| crystal | space group | case | method | result |
|---|---|---|---|---|
| TiCrGe | P-62m, no. 189 | - | r²SCAN | distance to the convex hull 8 meV per atom; E_coh per atom 4.46 eV/atom; Fermi-level density of states 0.42 per eV per atom; Sommerfeld parameter γ from the bare DOS at E_F 3.00 mJ/(mol K²); D_calc 6.34 g/cc |
| Sc2IrPd3Ge4 | P-4m2, no. 115 | - | r²SCAN | distance to the convex hull 130 meV per atom; E_coh per atom 4.94 eV/atom; Fermi-level density of states 0.49 per eV per atom; Sommerfeld parameter γ from the bare DOS at E_F 11.6 mJ/(mol K²); D_calc 8.63 g/cc; spin-orbit-corrected formation energy per atom -0.640 eV/atom |
| Sr3Ga4Ge4 | C2/m, no. 12 | - | r²SCAN | distance to the convex hull 50 meV per atom; E_coh per atom 3.42 eV/atom; Fermi-level density of states 0.24 per eV per atom; Sommerfeld parameter γ from the bare DOS at E_F 6.4 mJ/(mol K²); D_calc 5.31 g/cc |
| Cu2GaTiS4 | I-4, no. 82 | - | PBEsol+DMFT | electronic specific heat coefficient C_el/T 34.800 mJ/(mol K²) |
| Zr2TiAu | P4/mmm, no. 123 | - | PBEsol+DMFT | electronic specific heat coefficient C_el/T 9.840 mJ/(mol K²) |
| ScPtNiCu | Pmmm | - | PBEsol+DMFT | electronic specific heat coefficient C_el/T 2.652 mJ/(mol K²) |
| Ta2Ru4CuGe | P4/mmm, no. 123 | element: Ge | r2SCAN, harmonic, at constant volume | constant-volume heat capacity at 298 K (r2SCAN, harmonic approximation) 188.0 J/(mol K) |
| HfTe3 | P21/m | - | r2SCAN+rVV10 | distance to the convex hull 13 meV per atom; E_coh per atom 4.28 eV/atom; Fermi-level density of states 0.30 per eV per atom; Sommerfeld parameter γ from the bare DOS at E_F 2.88 mJ/(mol K²); D_calc 8.00 g/cc; spin-orbit-corrected formation energy per atom -0.724 eV/atom |